Computed values

r2SCAN run on orthorhombic Mn₂Au₃Zn in Cmmm, orthorhombic finished: main component Vzz of the EFG tensor at Zn = -0.54 ×10²¹ V/m², asymmetry parameter of the electric field gradient at Zn = 0.20, magnitude of CQ(Zn) = 1.58 MHz, highest Zn NQR frequency = 0.470 MHz
r2SCAN run on orthorhombic SrRhAg in Imma, orthorhombic finished: main component Vzz of the EFG tensor at Ag = -14.7 ×10²¹ V/m², asymmetry parameter of the electric field gradient at Ag = 0.22
r2SCAN+U run on orthorhombic ZnCoGeO₄ in Cmcm, orthorhombic finished: main component Vzz of the EFG tensor at Zn = 7.11 ×10²¹ V/m², asymmetry parameter of the electric field gradient at Zn = 0.90, magnitude of CQ(Zn) = 21.0 MHz, highest Zn NQR frequency = 5.63 MHz, main component Vzz of the EFG tensor at Co = 9.27 ×10²¹ V/m², asymmetry parameter of the electric field gradient at Co = 0.44
r2SCAN run on tetragonal La₂Mn₂O₃Se₂ in I4/mmm, tetragonal finished: main component Vzz of the EFG tensor at La = 10.2 ×10²¹ V/m², asymmetry parameter of the electric field gradient at La = 0.00, magnitude of CQ(La) = 50.6 MHz, highest La NQR frequency = 10.8 MHz, main component Vzz of the EFG tensor at Mn = -8.14 ×10²¹ V/m², asymmetry parameter of the electric field gradient at Mn = 0.02
r2SCAN run on hexagonal PrAuPb in P6₃/mmc, hexagonal finished: main component Vzz of the EFG tensor at Pb = -12.3 ×10²¹ V/m², asymmetry parameter of the electric field gradient at Pb = 0.00
r2SCAN+rVV10 run on monoclinic C₁₄H₈AgN₅ in C2/c, monoclinic finished: main component Vzz of the EFG tensor at Ag = -19.1 ×10²¹ V/m², asymmetry parameter of the electric field gradient at Ag = 0.51
r2SCAN run on tetragonal Ta₂Rh₂InSb in I4̄2d, tetragonal finished: main component Vzz of the EFG tensor at In = -1.02 ×10²¹ V/m², asymmetry parameter of the electric field gradient at In = 0.00, magnitude of CQ(In) = 19.0 MHz, highest In NQR frequency = 3.17 MHz, main component Vzz of the EFG tensor at Sb = 1.28 ×10²¹ V/m², asymmetry parameter of the electric field gradient at Sb = 0.00
r2SCAN run on orthorhombic La₂RhGa₅ in Cmcm, orthorhombic finished: main component Vzz of the EFG tensor at Rh = 13.2 ×10²¹ V/m², asymmetry parameter of the electric field gradient at Rh = 0.30
r2SCAN run on AuBe5-type UNi₅ finished: main component Vzz of the EFG tensor at U = 0.00 ×10²¹ V/m²
r2SCAN+U run on NiCrO4·H2O in C2/c finished: main component Vzz of the EFG tensor at Ni = 4.45 ×10²¹ V/m², asymmetry parameter of the electric field gradient at Ni = 0.20, magnitude of CQ(Ni) = 17.4 MHz, highest Ni NQR frequency = 8.77 MHz, main component Vzz of the EFG tensor at Cr = -1.76 ×10²¹ V/m², asymmetry parameter of the electric field gradient at Cr = 0.51
r2SCAN+rVV10 run on Ba2SrZn2Ga2 in R-3m finished: main component Vzz of the EFG tensor at Zn = 8.93 ×10²¹ V/m²
r2SCAN run on monoclinic TlAc₂InO₆ in P2₁/c, monoclinic finished: main component Vzz of the EFG tensor at Ac = -27.5 ×10²¹ V/m², asymmetry parameter of the electric field gradient at Ac = 0.13
r2SCAN run on Y2Ir4ZnSn3 in P-4m2 finished: main component Vzz of the EFG tensor at Y = 3.50 ×10²¹ V/m², asymmetry parameter of the electric field gradient at Y = 0.00, main component Vzz of the EFG tensor at Zn = -1.27 ×10²¹ V/m², asymmetry parameter of the electric field gradient at Zn = 0.00, magnitude of CQ(Zn) = 3.76 MHz, highest Zn NQR frequency = 1.13 MHz
r2SCAN run on orthorhombic Ca₂CoRh₂Ir₂B₄ in Fmmm, orthorhombic finished: main component Vzz of the EFG tensor at Ca = -3.72 ×10²¹ V/m², asymmetry parameter of the electric field gradient at Ca = 0.86, magnitude of CQ(Ca) = 3.67 MHz, highest Ca NQR frequency = 0.725 MHz, main component Vzz of the EFG tensor at Co = -4.02 ×10²¹ V/m², asymmetry parameter of the electric field gradient at Co = 0.41
r2SCAN run on triclinic CsAgTeF₆ in P1, triclinic finished: main component Vzz of the EFG tensor at Cs = 5.51 ×10²¹ V/m², asymmetry parameter of the electric field gradient at Cs = 0.37, magnitude of CQ(Cs) = 0.457 MHz, highest Cs NQR frequency = 0.097 MHz, main component Vzz of the EFG tensor at Ag = -12.7 ×10²¹ V/m², asymmetry parameter of the electric field gradient at Ag = 0.91
r2SCAN run on NiPtGe2 in Pmc21 finished: main component Vzz of the EFG tensor at Ni = -1.65 ×10²¹ V/m², asymmetry parameter of the electric field gradient at Ni = 0.80, magnitude of CQ(Ni) = 6.46 MHz, highest Ni NQR frequency = 3.56 MHz
r2SCAN run on hexagonal Y₃ZnGa₃Ge₂ in P6̄2m, hexagonal finished: main component Vzz of the EFG tensor at Ga = -3.62 ×10²¹ V/m², asymmetry parameter of the electric field gradient at Ga = 0.44, magnitude of CQ(Ga) = 15.0 MHz, highest Ga NQR frequency = 7.73 MHz, main component Vzz of the EFG tensor at Ge = -11.0 ×10²¹ V/m², asymmetry parameter of the electric field gradient at Ge = 0.00
r2SCAN run on CaCN2 in P21/c finished: main component Vzz of the EFG tensor at Ca = 2.28 ×10²¹ V/m², asymmetry parameter of the electric field gradient at Ca = 0.63, magnitude of CQ(Ca) = 2.25 MHz, highest Ca NQR frequency = 0.461 MHz, main component Vzz of the EFG tensor at C = -4.22 ×10²¹ V/m², asymmetry parameter of the electric field gradient at C = 0.07
r2SCAN run on La2MnRh2 in Immm finished: main component Vzz of the EFG tensor at La = 6.77 ×10²¹ V/m², asymmetry parameter of the electric field gradient at La = 0.44, magnitude of CQ(La) = 33.7 MHz, highest La NQR frequency = 7.09 MHz, main component Vzz of the EFG tensor at Mn = 7.87 ×10²¹ V/m², asymmetry parameter of the electric field gradient at Mn = 0.75
r2SCAN run on Ti5Zn2C3 in R-3m finished: main component Vzz of the EFG tensor at Zn = -10.6 ×10²¹ V/m², asymmetry parameter of the electric field gradient at Zn = 0.00, magnitude of CQ(Zn) = 31.2 MHz, highest Zn NQR frequency = 9.36 MHz
r2SCAN run on hexagonal VS in P6₃/mmc, hexagonal finished: main component Vzz of the EFG tensor at V = -1.24 ×10²¹ V/m², asymmetry parameter of the electric field gradient at V = 0.22, magnitude of CQ(V) = 1.55 MHz, highest V NQR frequency = 0.331 MHz, main component Vzz of the EFG tensor at S = 0.71 ×10²¹ V/m², asymmetry parameter of the electric field gradient at S = 0.69
r2SCAN run on orthorhombic La₂ScNiRh₂Sn₃ in Amm2, orthorhombic finished: main component Vzz of the EFG tensor at La = 7.75 ×10²¹ V/m², asymmetry parameter of the electric field gradient at La = 0.96, magnitude of CQ(La) = 38.6 MHz, highest La NQR frequency = 7.46 MHz, main component Vzz of the EFG tensor at Sc = 1.48 ×10²¹ V/m², asymmetry parameter of the electric field gradient at Sc = 0.39
r2SCAN run on orthorhombic Sc₅Pd₆Al in Immm, orthorhombic finished: main component Vzz of the EFG tensor at Al = -0.31 ×10²¹ V/m², asymmetry parameter of the electric field gradient at Al = 0.72, magnitude of CQ(Al) = 1.09 MHz, highest Al NQR frequency = 0.301 MHz
r2SCAN run on triclinic RbFeNpN₃ in P1̄, triclinic finished: main component Vzz of the EFG tensor at Rb = -6.73 ×10²¹ V/m², asymmetry parameter of the electric field gradient at Rb = 0.71, magnitude of CQ(Rb) = 21.7 MHz, highest Rb NQR frequency = 11.7 MHz, main component Vzz of the EFG tensor at Fe = 7.86 ×10²¹ V/m², asymmetry parameter of the electric field gradient at Fe = 0.09